{"formula": "AsCr2Se", "sg": "P-6m2, No. 187", "xc": "r2SCAN", "average Bader volume of Cr [Å³]": 11.6, "average Bader volume of As [Å³]": 24.0, "average Bader volume of Se [Å³]": 24.9}
{"formula": "O6Pt2Ti", "sg": "C2/m, No. 12", "xc": "HSE06", "calculated direct band gap [eV]": 2.17}
{"formula": "ε-GaSe (0001)/hexagonal MoS2 (0001) heterointerface", "xc": "r2SCAN+rVV10 with HSE06 band edges", "valence band discontinuity ΔEv (positive if higher in GaSe) [eV]": 0.287, "conduction band discontinuity ΔEc (positive if higher in GaSe) [eV]": 0.622}
{"formula": "Sm3DyHo4", "sg": "Pmn21", "xc": "r2SCAN", "V/N [A^3/atom]": 33.0}
{"formula": "CaCu2La3", "sg": "Pmc2_1, No. 26", "xc": "r2SCAN", "Ca 3d partial density of states at the Fermi level per eV per Ca atom": 0.59, "La 5d partial density of states at the Fermi level per eV per La atom": 1.14, "La 4f partial density of states at the Fermi level per eV per La atom": 0.13, "Cu 3d partial density of states at the Fermi level per eV per Cu atom": 0.084}
{"formula": "WSeS on Mo0.5W0.5Se2", "xc": "r2SCAN+rVV10", "E_bind [meV/Å²]": 17.5, "interlayer separation [Å]": 3.47, "interfacial dipole shift [eV]": 0.0277}
{"formula": "Cu2Se3SiTeZn", "sg": "Cm, No. 8", "case": "p-type carriers", "xc": "r2SCAN + SOC", "remark": "The undoped crystal's own electrons and holes change the coefficient by 10 μV/K or more up to 10¹⁸ per cm³ at 600 K and up to 10¹⁹ at 900 K, and the second set's often at heavier doping and lower temperature too. Those values, of which some even have their sign reversed, hang on the gap, and on giving electrons and holes the same relaxation time. r2SCAN usually makes a gap too narrow. HSE06 gives these bands a gap of 1.27 eV", "peak τ-scaled power factor σS²/τ at room temperature under the constraint abs(S) ≥ 100 μV K⁻¹ [×10¹⁰ W/(m K² s)]": 7.2}
{"formula": "cubic Laves phase LaAl2", "sg": "Fd-3m", "case": "neutral La vacancy, 24-atom cell", "xc": "BEEF-vdW", "density of states N(E) averaged over approximately EF ± 0.4 eV [states/eV per atom]": 0.578}
{"formula": "chromium dinitride (CrN2)", "sg": "P6_3/mmc, No. 194", "xc": "r2SCAN", "minimum N–N interatomic distance [Å]": 1.34, "shortest Cr–N bond length [Å]": 1.95}
{"formula": "lead magnesium niobate (Pb3MgNb2O9)", "sg": "Cm, No. 8", "xc": "r2SCAN", "magnitude of e²qQ/h at the Nb site [MHz]": 74.0, "highest nuclear quadrupole resonance frequency of niobium [MHz]": 12.3}
{"formula": "Ni4Zn8In", "sg": "I4/mmm", "xc": "r2SCAN", "V/N [A^3/atom]": 13.6}
{"formula": "Cu4InSc", "sg": "F-43m, No. 216", "case": "p-type carriers", "xc": "HSE06 + SOC", "thermoelectric power at 900 K and a carrier density of 1e+18 cm⁻³ [μV K⁻¹]": 33, "thermoelectric power at 900 K and a carrier density of 1e+19 cm⁻³ [μV K⁻¹]": 35, "thermoelectric power at 900 K and a carrier density of 1e+20 cm⁻³ [μV K⁻¹]": 51, "thermoelectric power at 900 K and a carrier density of 1e+21 cm⁻³ [μV K⁻¹]": 120}
{"formula": "C15 Ru2Sm", "xc": "r2SCAN", "Sm-site Vzz [×10²¹ V/m²]": 0.00, "Ru-site Vzz [×10²¹ V/m²]": -2.92, "Ru quadrupolar asymmetry parameter ηQ": 0.00, "magnitude of e²qQ/h at the Ru site [MHz]": 32.5, "highest nuclear quadrupole resonance frequency of ruthenium [MHz]": 9.75}
{"formula": "FeNi", "sg": "R-3m, No. 166", "measured": "Fe0.5Ni0.5 (alloy, Fm-3m): ordered moment = 2.54 μB (single crystal, for Fe, 300 K, disordered, neutron scattering)", "xc": "LDA (VWN)", "density of states N(E) averaged over approximately EF ± 0.2 eV [states/eV per atom]": 1.066, "average vF [10⁵ m/s]": 3.225, "DOS spin polarization near EF [%]": -28.75, "largest atomic spin magnetic moment [Bohr magnetons]": 2.254}
{"formula": "Bi3LuO6", "sg": "R-3, No. 148", "xc": "DD-RSH-CAM with spin-orbit coupling", "calculated smallest vertical gap relative to the band gap Eg, both from DD-RSH-CAM [eV]": 0.13}
{"formula": "AlIr2NiZn2Zr3", "sg": "Amm2, No. 38", "xc": "r2SCAN", "V/N [A^3/atom]": 16.6}
{"formula": "AgLaTe2", "sg": "P2_1/c, No. 14", "case": "at 300 K", "xc": "r2SCAN+rVV10", "50% quantile of the κL-weighted phonon frequency distribution [cm⁻¹]": 24, "90% quantile of the κL-weighted phonon frequency distribution [cm⁻¹]": 85}
{"formula": "Ag2Al2SeTe3", "sg": "C2, No. 5", "case": "p-type carriers", "xc": "HSE06 + SOC", "thermoelectric power at 600 K and a carrier density of 1e+18 cm⁻³ [μV K⁻¹]": 565, "thermoelectric power at 600 K and a carrier density of 1e+19 cm⁻³ [μV K⁻¹]": 372, "thermoelectric power at 600 K and a carrier density of 1e+20 cm⁻³ [μV K⁻¹]": 208, "thermoelectric power at 600 K and a carrier density of 1e+21 cm⁻³ [μV K⁻¹]": 94}
{"formula": "Co4Pd3", "sg": "C2/m, No. 12", "case": "spins ferromagnetic", "xc": "r2SCAN", "density of states N(E) averaged over approximately EF ± 0.2 eV [states/eV per atom]": 0.781, "DOS spin polarization near EF [%]": -67.70, "largest atomic spin magnetic moment [Bohr magnetons]": 2.012}
{"formula": "ZnTe (110)/KNdTe2 (10-11) heterointerface", "xc": "r2SCAN+rVV10 with HSE06 band edges", "remark": "4f levels left out", "valence band discontinuity ΔEv (positive if higher in ZnTe) [eV]": -0.0412, "conduction band discontinuity ΔEc (positive if higher in ZnTe) [eV]": 0.404}
{"formula": "GeSiW", "sg": "I4mm, No. 107", "case": "neutral oxygen in an interstitial position (O_i), 36-atom cell", "xc": "OFR2", "density of states N(E) averaged over approximately EF ± 0.4 eV [states/eV per atom]": 0.211}
{"formula": "La6Al2SiS14", "sg": "P3", "xc": "r2SCAN", "centre of gravity of the occupied S 3p states with respect to the top of the valence band [eV]": -2.01}
{"formula": "(101)-oriented Al8Mn4Zr surface", "sg": "I4/mmm, No. 139", "case": "outermost layer a half-occupied layer of Al, subsurface Al and Mn2Al2 and, on the other side, outermost layer a half-occupied layer of Al, subsurface ZrMn2Al2", "xc": "r2SCAN", "γ_avg [J m-2]": 1.71, "mean direction-averaged surface stress (tensile positive) [N/m]": 0.2}
{"formula": "Co3Ga2Mo", "sg": "P4/mmm, No. 123", "xc": "r2SCAN", "Néel transition temperature [K]": 289, "mean-field estimate of the ordering temperature [K]": 424}